DFT results

Crystal	Symmetry	Method	Volume of the conventional unit cell (8 atoms) [Å³]
ZrTi2N	Cmmm, no. 65	r2SCAN	121.1